First-principles data

According to DFT-r2SCAN, NbRuLi2O6 (R-3) has a mass density of 4.67 g/cm3, a formation energy ΔE_cp relative to the most competing phases of 29 meV per atom and a cohesive energy (E_coh) of 5.40 eV atom⁻¹.